First-principles data

Mg2CdHg3O6 (R3, no. 146) | GGA-PBEsol | unit cell volume (hexagonal axes, 36 atoms): 543.2 Å³ | volume per atom: 15.09 Å³
AgHfNbO5 (C2/c, no. 15) | BLYP | unit cell volume: 533.9 Å³ | number of atoms in the cell: 32 | volume per atom: 16.68 Å³
YScO2 (R-3m) | r2SCAN meta-GGA | unit cell volume (hexagonal axes, 12 atoms): 200.5 Å³
Gd3Pt5 (P-62m, no. 189) | r2SCAN+rVV10 | unit cell volume: 162.4 Å³ | number of atoms in the cell: 8
Ba3Ag2Te4 (Cm, no. 8) | r2SCAN+rVV10 | unit cell volume: 1309 Å³ | number of atoms in the cell: 36 | volume per atom: 36.35 Å³
PbTe2 (Pnnm) | rev-vdW-DF2 | unit cell volume: 241.5 Å³ | number of formula units Z: 2
Zn2Co3O8 (P6_3mc, no. 186) | r2SCAN meta-GGA | unit cell volume: 254.3 Å³ | number of formula units Z: 2 | volume per atom: 9.780 Å³
CrCo2B4 (Immm, no. 71) | TM | unit cell volume (Z = 2): 104.7 Å³ | volume per atom: 7.481 Å³
LiAuP2 (C2/m, no. 12) | r2SCAN meta-GGA | unit cell volume: 152.6 Å³ | number of formula units Z: 2 | volume per atom: 19.08 Å³
Sr2FeRuO4 (I4/mmm, no. 139) | r2SCAN meta-GGA | unit cell volume (Z = 2): 224.2 Å³
Hf4SiN3 (P6_3/mmc, no. 194) | r2SCAN meta-GGA | unit cell volume: 210.9 Å³ | number of atoms in the cell: 16
NaCu3Hg2Ge2S8 (C2, no. 5) | PET-MAD-S 1.6 (machine-learned potential) | unit cell volume (Z = 2): 672.0 Å³
Ca2RuRhO6 (C2/m) | vdW-DF-cx | unit cell volume (Z = 2): 221.2 Å³ | volume per atom: 11.06 Å³
cubic lutetium oxide | SevenNet-l3i5 (machine-learned potential) | unit cell volume (80 atoms): 1113 Å³
Hf3Ta2 (P3m1, no. 156) | GGA-PBEsol | unit cell volume (Z = 2): 199.4 Å³ | volume per atom: 19.94 Å³
BeZn3SeTeS2 (Pmm2, no. 25) | r2SCAN meta-GGA | unit cell volume (Z = 1): 167.5 Å³ | volume per atom: 20.93 Å³
PNbS4 (I-4, no. 82) | SevenNet-l3i5 (machine-learned potential) | unit cell volume: 334.3 Å³ | number of formula units Z: 2 | volume per atom: 27.86 Å³
ZrTiN2 (R-3m, no. 166) | r2SCAN meta-GGA | unit cell volume (hexagonal axes): 129.8 Å³ | number of formula units Z: 3
L12 TiRh3 | revTPSS | unit cell volume: 55.12 Å³ | number of atoms in the cell: 4
PtZnAgSb (F-43m, no. 216) | SevenNet-0 (machine-learned potential) | unit cell volume: 298.0 Å³ | number of formula units Z: 4 | volume per atom: 18.63 Å³
Hf3GaC2 (P6_3/mmc, no. 194) | r2SCAN meta-GGA | unit cell volume (12 atoms): 180.0 Å³
Tl2Te3 (dithallium tritelluride) (Cc, no. 9) | BLYP (remark: it relaxed far from the starting structure) | unit cell volume: 908.2 Å³ | number of atoms in the cell: 20
Zr2TiHfO8 (C222) | PET-OMAD-S (machine-learned potential) | unit cell volume (24 atoms): 320.4 Å³
SrAuZn2Al (Imm2, no. 44) | r2SCAN meta-GGA | unit cell volume (Z = 2): 207.8 Å³ | volume per atom: 20.78 Å³